Computed values

rev-vdW-DF2 gives RbI3 (Fmmm) a unit cell volume of 1499 Å³ and a number of atoms in the cell of 32.
rVV10 gives GeC (P2/m) a unit cell volume (Z = 4) of 125.1 Å³.
r2SCAN+rVV10 predicts that SbTe (P-3m1) has a unit cell volume of 387.8 Å³ and a number of formula units Z of 6.
PET-MAD (a learned potential that was trained on r2SCAN), at its own relaxed structure and not DFT's predicts that rock-salt TiC (Fm-3m) has a unit cell volume (Z = 4) of 82.00 Å³.
GGA-PBEsol predicts that KAlSeTe (P21) has a unit cell volume of 502.1 Å³, a number of atoms in the cell of 16 and a volume per atom of 31.38 Å³.
GGA-PBE gives SrNi3As (P4/nmm) a unit cell volume of 166.2 Å³ and a number of atoms in the cell of 10.
r2SCAN+D3(BJ) predicts that In4Sb2S3 (P-3m1) has a unit cell volume of 222.9 Å³ and a number of formula units Z of 1.
r²SCAN gives B2 TiFe a unit cell volume (2 atoms) of 25.35 Å³.